Simulation summary

NbCu3 (Fm-3m) | PET-MAD-S 1.6 (machine-learned potential) | heat of formation: 0.1 eV per atom
PdSe2F (C2221) | r²SCAN | heat of formation: -0.6 eV per atom
CsNa2PuF6 (R3) | r²SCAN | heat of formation: -3.4 eV per atom
Pb4SeBr6 (Imm2) | r2SCAN+rVV10 | heat of formation: -1.0 eV per atom